barium sulfide (Ba$_{2}$S$_{3}$) [I4$_{1}$md], T = 300 K; r2SCAN+rVV10; percentage ratio of third-order to harmonic forces under classical thermal sampling 21; % of heat-carrying phonon scattering from 4ph processes 22; coherence contribution to lattice thermal conductivity in percent 19
magnesium phosphide (Mg$_{3}$P$_{2}$) [P4$_{2}$/nmc], T = 600 K; r²SCAN; percentage ratio of third-order to harmonic forces under classical thermal sampling 27; % of heat-carrying phonon scattering from 4ph processes 9; coherence contribution to lattice thermal conductivity in percent 23
Mg3SbN [Pm-3m], at 600 K; r²SCAN; percentage ratio of third-order to harmonic forces under classical thermal sampling 20; % of heat-carrying phonon scattering from 4ph processes 17; coherence contribution to lattice thermal conductivity in percent 9
chopinite Mg$_{3}$(PO$_{4}$)$_{2}$, T = 600 K; r²SCAN; percentage ratio of third-order to harmonic forces under classical thermal sampling 18; % of heat-carrying phonon scattering from 4ph processes 9; coherence contribution to lattice thermal conductivity in percent 18
Ba2SnTe2S2 [P21/m], at 600 K; r2SCAN+rVV10; percentage ratio of third-order to harmonic forces under classical thermal sampling 29; % of heat-carrying phonon scattering from 4ph processes 23; coherence contribution to lattice thermal conductivity in percent 31
cesium carbide (CsC$_{10}$) [Im-3], T = 300 K; r²SCAN; percentage ratio of third-order to harmonic forces under classical thermal sampling 9; % of heat-carrying phonon scattering from 4ph processes 8; coherence contribution to lattice thermal conductivity in percent 23
magnesium nickel oxide (Mg$_{2}$NiO$_{3}$) [P-3m1], T = 300 K; r2SCAN+U; percentage ratio of third-order to harmonic forces under classical thermal sampling 15; % of heat-carrying phonon scattering from 4ph processes 6; coherence contribution to lattice thermal conductivity in percent 1
ZnCN$_{2}$ [I-42d], T = 300 K; r²SCAN; percentage ratio of third-order to harmonic forces under classical thermal sampling 16; % of heat-carrying phonon scattering from 4ph processes 31; coherence contribution to lattice thermal conductivity in percent 7
Ba$_{2}$Ni(BO$_{3}$)$_{2}$ [C2/m], T = 600 K; r2SCAN+U; percentage ratio of third-order to harmonic forces under classical thermal sampling 21; % of heat-carrying phonon scattering from 4ph processes 28; coherence contribution to lattice thermal conductivity in percent 27
In2AlVO6 [R3], at 300 K; r2SCAN+U; percentage ratio of third-order to harmonic forces under classical thermal sampling 14; % of heat-carrying phonon scattering from 4ph processes 4; coherence contribution to lattice thermal conductivity in percent 5
ordered MoSe$_{1.5}$S$_{0.5}$ [P-6m2], T = 600 K; r2SCAN+rVV10; percentage ratio of third-order to harmonic forces under classical thermal sampling 17; % of heat-carrying phonon scattering from 4ph processes 4; coherence contribution to lattice thermal conductivity in percent 0.00
chromium iodide (CrI$_{3}$) [R-3], T = 300 K; r2SCAN+U+rVV10; percentage ratio of third-order to harmonic forces under classical thermal sampling 18; % of heat-carrying phonon scattering from 4ph processes 8; coherence contribution to lattice thermal conductivity in percent 2